DFT results

Compound; Space group; Functional; Remark; Result
BaSrLi2Sb2; P-3m1; DFT-r2SCAN; -; "unit-cell volume (6 atoms) 180.4 Å³; volume per atom 30.07 Å³"
rock-salt YS; Fm-3m; vdW-DF-cx; -; "unit-cell volume 164.2 Å³; number of atoms in the cell 8"
In2SSe2; C2/m; DFT-r2SCAN; -; "unit-cell volume (20 atoms) 511.7 Å³; volume per atom 25.58 Å³"
gallium aluminum nitride GaAlN2; P4/mmm; PET-OMat-S (machine-learned potential); -; "unit-cell volume 36.38 Å³; number of formula units Z 1"
intermetallic AgCu5Sn2; Pm; DFT-PBEsol; -; "unit-cell volume (Z = 1) 117.1 Å³; volume per atom 14.64 Å³"
intermetallic TiMoAl; F-43m; LAK; -; "unit-cell volume 234.8 Å³; number of atoms in the cell 12; volume per atom 19.57 Å³"
Hf3SSe4Te; P3m1; HSE06+D3(BJ); -; "unit-cell volume 215.8 Å³; number of formula units Z 1"
HgZr4GeC2; P-6m2; DFT-PBEsol; -; "unit-cell volume 134.8 Å³; number of formula units Z 1"
intermetallic CaMg3Ir; P21/m; DFT-r2SCAN; -; "unit-cell volume 226.9 Å³; number of formula units Z 2"
NaCl-type hafnium monoboride; -; PET-OMAD-S (machine-learned potential); -; "unit-cell volume 110.2 Å³; number of formula units Z 4"
1T-chromium ditelluride; P-3m1; PBE0; -; unit-cell volume (Z = 1) 79.23 Å³
Y2CN2O2; P63/mmc; DFT-HSE06; -; unit-cell volume (14 atoms) 193.8 Å³
manganese cobalt indium carbide MnCo2InC; P4/mmm; DFT-r2SCAN; -; "unit-cell volume 60.40 Å³; number of formula units Z 1; volume per atom 12.08 Å³"
Cs2TeCl4I2; I4/m; SevenNet-0+D3(BJ) (machine-learned potential); doubtful: it relaxed to a cell whose proportions differ from the given one's by over 8%; unit-cell volume (18 atoms) 659.1 Å³
intermetallic CaMg6Gd; P-6m2; DFT-PBEsol; -; unit-cell volume (Z = 1) 203.8 Å³
NbRb3SeSTe2; Cm; DFT-HSE06; -; unit-cell volume (Z = 2) 647.1 Å³
zinc-blende AlP; F-43m; PET-OMat-S (machine-learned potential); -; "unit-cell volume (8 atoms) 167.1 Å³; volume per atom 20.89 Å³"
Ni6ScC2TeS; Pm; DFT-PBEsol; -; "unit-cell volume 145.4 Å³; number of atoms in the cell 11"
CdZn2O3; P3m1; AM05+U; -; "unit-cell volume 74.19 Å³; number of atoms in the cell 6"
Al2Ga2NP3; Cm; DFT-PBE; -; "unit-cell volume 573.6 Å³; number of atoms in the cell 32; volume per atom 17.92 Å³"
beta-gallium monosulfide; P63/mmc; PBEsol+D3; -; "unit-cell volume 166.9 Å³; number of formula units Z 4"
Sb2AsPO10; C2; SevenNet-l3i5 (machine-learned potential); -; "unit-cell volume (Z = 2) 376.6 Å³; volume per atom 13.45 Å³"
intermetallic AlMo5; Cmmm; DFT-HSE06; -; "unit-cell volume (Z = 2) 183.1 Å³; volume per atom 15.26 Å³"
gold silver chloride AuAgCl6; P312; PET-MAD-S 1.6+D3(BJ) (machine-learned potential); -; "unit-cell volume 185.3 Å³; number of atoms in the cell 8"
Na2ZnP2O7; P42/mnm; DFT-r2SCAN; -; "unit-cell volume 610.1 Å³; number of atoms in the cell 48; volume per atom 12.71 Å³"
Cd5HgSe3Te3; P3m1; DFT-r2SCAN; -; "unit-cell volume 384.8 Å³; number of formula units Z 1; volume per atom 32.06 Å³"
In6P3SbAs2; P31m; GFN1-xTB (tight binding); -; unit-cell volume (12 atoms) 337.2 Å³
intermetallic Ta4W5Mo; P4/mmm; EAM (force field); -; "unit-cell volume 165.8 Å³; number of formula units Z 1; volume per atom 16.58 Å³"
defect chalcopyrite cadmium gallium telluride; I-4; r2SCAN+rVV10; -; unit-cell volume (Z = 2) 447.4 Å³
C2N2SCl4; P21/m; r2SCAN+D4; -; "unit-cell volume 396.5 Å³; number of atoms in the cell 18"
intermetallic Zn3Pb; Pm-3m; DFT-PBEsol; -; unit-cell volume (4 atoms) 75.27 Å³
GaIn4P3As2; Imm2; DFT-r2SCAN; -; "unit-cell volume (20 atoms) 511.2 Å³; volume per atom 25.56 Å³"